At the r²SCAN+rVV10 level, monoclinic SrHf4Te8 [C2/m] shows a resistivity–mean free path product along the worst axis of 994 ×10⁻¹⁶ Ω m².
At the DFT (r2SCAN) level, orthorhombic CrMnZn [Imm2] shows a resistivity–mean free path product along the worst axis of 224 ×10⁻¹⁶ Ω m² and a spin polarisation of the current of 42 %.
At the DFT (r2SCAN) level, orthorhombic Mg6Ni5 [Immm] shows a resistivity–mean free path product along the worst axis of 25.5 ×10⁻¹⁶ Ω m².
At the DFT (r2SCAN) level, orthorhombic Ta5Ru6Rh [Immm] shows a resistivity–mean free path product along the worst axis of 28.6 ×10⁻¹⁶ Ω m².